Calculated properties

[r²SCAN+rVV10] CO₂ in Pa3̄: ΔE_hull = 0.0 meV per atom, cohesive energy = 5.85 eV/atom, density = 1.81 g/cm^3; vs measured: density = 1560 kg/m³, or 1.56 g/cm³ (dry ice)
[r²SCAN+U] Ba₂Cu₂InO₇Y in P4/mmm: ΔE_hull = 58 meV per atom, density = 6.46 g/cm^3
[r²SCAN+rVV10] sodium mercury indium bromide Na₂HgIn₂Br₆ in C2/m: ΔE_hull = 79 meV per atom, cohesive energy = 2.64 eV/atom, density = 4.37 g/cm^3, heat of formation with spin-orbit effects included = -1.067 eV/atom
[r2SCAN meta-GGA] Sc4CAs in C2/c: ΔE_hull = 93 meV per atom, cohesive energy = 5.19 eV/atom, density = 3.82 g/cm^3
[r²SCAN+rVV10] C₈H₁₉ClGaN in P1̄: ΔE_hull = 75 meV per atom, cohesive energy = 4.08 eV/atom, density = 1.50 g/cm^3
[r2SCAN meta-GGA] HO₂Yb in Pnma: ΔE_hull = 27 meV per atom, cohesive energy = 5.08 eV/atom, density = 7.44 g/cm^3, heat of formation with spin-orbit effects included = -2.596 eV/atom
[r²SCAN+U] sodium copper cobalt fluoride NaCuCoF₅ in P1̄: ΔE_hull = 39 meV per atom, density = 4.07 g/cm^3
[r²SCAN+rVV10] potassium bismuth chromium selenide K₂BiCrSe₄ in P2/m: ΔE_hull = 61 meV per atom, cohesive energy = 3.34 eV/atom, density = 5.08 g/cm^3, heat of formation with spin-orbit effects included = -0.931 eV/atom
[r²SCAN+rVV10] TlAgTeBr6 in P312: ΔE_hull = 51 meV per atom, cohesive energy = 2.38 eV/atom, density = 4.94 g/cm^3, heat of formation with spin-orbit effects included = -0.476 eV/atom
[r²SCAN+rVV10] potassium sodium protactinium telluride KNaPaTe₃ in P2₁/m: ΔE_hull = 45 meV per atom, cohesive energy = 3.92 eV/atom, density = 5.34 g/cm^3, heat of formation with spin-orbit effects included = -1.173 eV/atom
[r2SCAN meta-GGA] sodium lithium silver chloride Na₂LiAg₃Cl₆ in C2/m: ΔE_hull = 17 meV per atom, cohesive energy = 3.03 eV/atom, density = 3.89 g/cm^3
[r²SCAN+rVV10] KCeBr5 in C2/c: ΔE_hull = 59 meV per atom, cohesive energy = 3.60 eV/atom, density = 3.91 g/cm^3
[r²SCAN+rVV10] C₃₂H₃₂N₆O₂ in P1̄: ΔE_hull = 197 meV per atom, cohesive energy = 5.00 eV/atom, density = 1.34 g/cm^3
[r²SCAN+rVV10] BaPbCdBr6 in P-31c: ΔE_hull = 71 meV per atom, cohesive energy = 3.21 eV/atom, density = 4.78 g/cm^3, heat of formation with spin-orbit effects included = -1.447 eV/atom
[r2SCAN meta-GGA] strontium zirconium nitride SrZr₄N₆ in Cmcm: ΔE_hull = 0.0 meV per atom, cohesive energy = 6.60 eV/atom, density = 6.03 g/cm^3
[r²SCAN+rVV10] (C₈H₁₂N₂)(C₂H₂O₄) in P1̄: ΔE_hull = 154 meV per atom, cohesive energy = 4.73 eV/atom, density = 1.50 g/cm^3
[r2SCAN meta-GGA] terbium ytterbium sulfide TbYbS₃ in Cmcm (remark: 4f levels left out): ΔE_hull = 34 meV per atom, density = 6.36 g/cm^3, M_tot (excl. Tb 4f) = 0.00 μB per formula unit, heat of formation with spin-orbit effects included = -2.221 eV/atom
[r2SCAN meta-GGA] CaCu2S2 in I41/amd: ΔE_hull = 69 meV per atom, cohesive energy = 4.21 eV/atom, density = 3.90 g/cm^3
[r2SCAN meta-GGA] calcium molybdenum oxide Ca₃MoO₆ in R3̄: ΔE_hull = 0.0 meV per atom, cohesive energy = 5.83 eV/atom, density = 3.76 g/cm^3
[r2SCAN meta-GGA] Sr2Ta2O7 in Cmc21: ΔE_hull = 0.0 meV per atom, cohesive energy = 6.91 eV/atom, density = 7.00 g/cm^3, heat of formation with spin-orbit effects included = -3.328 eV/atom
[r2SCAN meta-GGA] PbFCl-type CaClH in P4/nmm: ΔE_hull = 0.0 meV per atom, cohesive energy = 3.65 eV/atom, density = 2.54 g/cm^3; vs measured: density = 2.45 g/cm³ (PbClF type, 298 K)
[r2SCAN meta-GGA] sodium lithium lanthanum chloride NaLi₂LaCl₆ in R3: ΔE_hull = 52 meV per atom, cohesive energy = 3.91 eV/atom, density = 2.69 g/cm^3
[r2SCAN meta-GGA] strontium silver fluoride SrAgF₄ in C2/m: ΔE_hull = 26 meV per atom, cohesive energy = 4.14 eV/atom, density = 4.85 g/cm^3
[r²SCAN+rVV10] Fr4PoS in P4/mmm: ΔE_hull = 44 meV per atom, density = 5.73 g/cm^3, heat of formation with spin-orbit effects included = -1.061 eV/atom
[r²SCAN+rVV10] KSc5Po8 in C2/m: ΔE_hull = 2 meV per atom, cohesive energy = 4.11 eV/atom, density = 6.87 g/cm^3, heat of formation with spin-orbit effects included = -1.031 eV/atom
[r²SCAN+U] strontium cadmium cobalt fluoride SrCdCoF₆ in P3̄1c: ΔE_hull = 54 meV per atom, density = 4.46 g/cm^3
[r²SCAN+U] potassium iron oxide K₃FeO₃ in C2/m: ΔE_hull = 10 meV per atom, density = 2.94 g/cm^3
[r²SCAN+rVV10] C₆H₈Cl₂N₂O₂Zn in Pc: ΔE_hull = 198 meV per atom, cohesive energy = 4.50 eV/atom, density = 1.92 g/cm^3
[r²SCAN+rVV10] rubidium sodium bismuth bromide Rb₂NaBiBr₆ in P2₁/c: ΔE_hull = 7 meV per atom, cohesive energy = 2.95 eV/atom, density = 4.26 g/cm^3, heat of formation with spin-orbit effects included = -1.484 eV/atom
[r²SCAN+U+rVV10] Co(H₂PO₄)₂·2H₂O in P2₁/c: ΔE_hull = 0.0 meV per atom, density = 2.61 g/cm^3
[r²SCAN+U] Li₄MnO₁₂VW₂ in P1: ΔE_hull = 41 meV per atom, density = 5.78 g/cm^3
[r²SCAN+rVV10] Cl₂CuI₂Rb₂ in Cmce: ΔE_hull = 0.0 meV per atom, cohesive energy = 3.00 eV/atom, density = 4.05 g/cm^3, heat of formation with spin-orbit effects included = -1.381 eV/atom